[r2SCAN meta-GGA] tetragonal GaZnPt2 (P4/mmm): position of the reflectivity dip = 500 nm, reflectance at the dip = 44 %
[r2SCAN meta-GGA] tetragonal NiCaGeSi2 (I4mm): position of the reflectivity dip = 600 nm, reflectance at the dip = 51 %
[r2SCAN meta-GGA] Y3Pd2Al4 (C2/m): position of the reflectivity dip = 410 nm, reflectance at the dip = 40 %
[r2SCAN meta-GGA] Sc5GeS4 (I4/m): position of the reflectivity dip = 720 nm, reflectance at the dip = 19 %
[r2SCAN meta-GGA] monoclinic In5Mg6Ge (P2/m): position of the reflectivity dip = 650 nm, reflectance at the dip = 69 %
[r2SCAN meta-GGA] orthorhombic FeV5 (Cmmm): position of the reflectivity dip = 410 nm, reflectance at the dip = 54 %
[r2SCAN meta-GGA] hexagonal Ga3CuNb2 (P6_3/mmc): position of the reflectivity dip = 720 nm, reflectance at the dip = 51 %
[r2SCAN+rVV10] tetragonal BiSr3Se4 (I4/mmm): position of the reflectivity dip = 530 nm, reflectance at the dip = 9 %
[r2SCAN meta-GGA] LaMg6Ga2 (P4/mmm): position of the reflectivity dip = 670 nm, reflectance at the dip = 68 %
[r2SCAN+rVV10] monoclinic HfYCa2Sb4 (P2/m): position of the reflectivity dip = 460 nm, reflectance at the dip = 27 %
[r2SCAN meta-GGA] rhombohedral Sn2InK6 (R-3m): position of the reflectivity dip = 580 nm, reflectance at the dip = 34 %
[r2SCAN meta-GGA] tetragonal Cu12Sc (I4/mmm): position of the reflectivity dip = 480 nm, reflectance at the dip = 58 %
[r2SCAN meta-GGA] hexagonal NiZrAs (P-6m2): position of the reflectivity dip = 400 nm, reflectance at the dip = 41 %
[r2SCAN meta-GGA] tetragonal CuMn2Sb3 (P-4m2): position of the reflectivity dip = 550 nm, reflectance at the dip = 52 %
[r2SCAN meta-GGA] La2Zn (I4/mmm): position of the reflectivity dip = 670 nm, reflectance at the dip = 60 %
[r2SCAN meta-GGA] orthorhombic PtCe (Cmcm): position of the reflectivity dip = 730 nm, reflectance at the dip = 38 %
[r2SCAN meta-GGA] monoclinic AlGaMg2 (C2/m): position of the reflectivity dip = 700 nm, reflectance at the dip = 73 %
[r2SCAN meta-GGA] YScHf2As4 (P2/m): position of the reflectivity dip = 740 nm, reflectance at the dip = 31 %
[r2SCAN meta-GGA] tetragonal GaTaRh2 (I4/mmm): position of the reflectivity dip = 700 nm, reflectance at the dip = 49 %
[r2SCAN meta-GGA] cubic Ga4Rh4Sr3 (I-43m): position of the reflectivity dip = 480 nm, reflectance at the dip = 38 %
[r2SCAN meta-GGA] YScZn4 (Immm): position of the reflectivity dip = 450 nm, reflectance at the dip = 36 %
[r2SCAN meta-GGA] orthorhombic Al2Ca6Sb (Immm): position of the reflectivity dip = 610 nm, reflectance at the dip = 45 %
[r2SCAN meta-GGA] tetragonal SnLaCa (I4/mmm): position of the reflectivity dip = 520 nm, reflectance at the dip = 44 %
[r2SCAN meta-GGA] tetragonal Rh5Sc3B2 (P4/mbm): position of the reflectivity dip = 440 nm, reflectance at the dip = 39 %